Computed values

* At2HLa (P6_3/mmc): PET-MAD-S 1.6+D3(BJ) (machine-learned potential) (remark: without LO-TO splitting) highest Γ-point phonon frequency 845 cm⁻¹
* L21 AlNbRu2, uniaxial [111] strain of +0.5%: HSE06 (remark: without LO-TO splitting) highest Γ-point phonon frequency 313 cm⁻¹
* Ca4MgTe5 (Immm), biaxially strained by +1% in the (001) plane: PBEsol (remark: without LO-TO splitting) highest Γ-point phonon frequency 213 cm⁻¹
* ordered In0.5Ga0.5Cl2 (Pnma): r2SCAN+rVV10 (remark: has imaginary modes; without LO-TO splitting) highest Γ-point phonon frequency 390 cm⁻¹